{"formula": "Ti6IrC4", "sg": "Cmcm, orthorhombic", "xc": "r2SCAN", "ε2^inter(0.5 eV)": 72, "ε2^inter(0.75 eV)": 46, "ε2^inter(1 eV)": 41, "ε2^inter(1.25 eV)": 32, "ε2^inter(1.5 eV)": 30, "ε2^inter(2 eV)": 18}
{"formula": "MgRh2P2", "sg": "I4/mmm, tetragonal", "xc": "r2SCAN", "ε2^inter(3 eV)": 9.1, "ε2^inter(5 eV)": 9.4}
{"formula": "Mg6Pt5", "sg": "Cmmm, orthorhombic", "xc": "r2SCAN", "ε2^inter(3 eV)": 8.2, "ε2^inter(5 eV)": 4.3}
{"formula": "Hf4GaSnC2", "sg": "P-6m2, hexagonal", "xc": "r2SCAN", "ε2^inter(0.5 eV)": 32, "ε2^inter(0.75 eV)": 27, "ε2^inter(1 eV)": 27, "ε2^inter(1.25 eV)": 26, "ε2^inter(1.5 eV)": 24, "ε2^inter(2 eV)": 17}